DFT results

r²SCAN gives CuF6ScSr (space group P-62m, no. 189) a volume of the unit cell (Z = 2) of 226.3 Å³.

r²SCAN gives O5Sr3 (space group Imm2, no. 44) a cell volume (Z = 2) of 242.4 Å³.

GGA-PBEsol gives Ag2BaGaGe (space group P4/nmm, no. 129) a unit cell volume of 223.1 Å³ and a number of atoms in the cell of 10.

r2SCAN+U gives MgO15V6 (space group P1, no. 1) a volume of the unit cell (22 atoms) of 256.1 Å³ and a volume per atom of 11.64 Å³.

r²SCAN gives Al2Ba2O5 (space group I-42m, no. 121) a volume of the conventional unit cell of 259.4 Å³ and a number of atoms in the cell of 18.

GGA-PBEsol predicts that La4B2O3N2 (space group Cm) has a volume of the conventional unit cell of 312.3 Å³, a number of formula units Z of 2 and a volume per atom of 14.20 Å³.

r²SCAN predicts that CsO3I (space group R3m) has a conventional cell volume (hexagonal axes, Z = 3) of 307.0 Å³ and a volume per atom of 20.47 Å³.

r²SCAN gives Ta2CrFeC3 (space group Cm) a unit-cell volume of 155.1 Å³ and a number of formula units Z of 2.

GGA-PBEsol predicts that chalcopyrite silver aluminium diselenide (space group I-42d, no. 122) has a unit cell volume (16 atoms) of 384.8 Å³.

r2SCAN+D3(BJ) gives MgAl2Te4 (space group R-3m) a unit cell volume (hexagonal axes) of 647.0 Å³ and a number of formula units Z of 3.

r²SCAN gives NiPSc (space group Pnma, no. 62) a volume of the unit cell (Z = 4) of 166.0 Å³.

r²SCAN predicts that MoNiB2 (space group P21/m) has a unit cell volume of 73.38 Å³ and a number of atoms in the cell of 8.

r²SCAN gives LuNb3O6 (space group R-3, no. 148) a unit cell volume (hexagonal axes) of 858.6 Å³ and a number of atoms in the cell of 60.

HSE gives Mg3Se5Sn3Te (space group P3m1, no. 156) a unit cell volume (12 atoms) of 394.1 Å³ and a volume per atom of 32.84 Å³.

DFT-LDA gives AlTaO4 (space group P2/c) a unit cell volume of 117.7 Å³ and a number of formula units Z of 2.

r²SCAN gives SrSc3As3 (space group P3m1) a unit cell volume (Z = 2) of 346.8 Å³.